| Compound | Symmetry | Theory | Onset of direct absorption at 10 per μm [eV] | Direct absorption at 589 nm [per μm] | Efficiency of an ideal solar cell 0.5 μm thick by direct absorption [%] |
|---|---|---|---|---|---|
| ordered In₂.₅Ga₀.₅Cl₄ | F4̄3m | r2SCAN+rVV10 shifted to the HSE06 gap | 3.83 | 0.00 | 0.4 |
| MoNa₂O₆Se | P2₁3 | r2SCAN shifted to the HSE06 gap | 5.17 | 0.00 | 0.0 |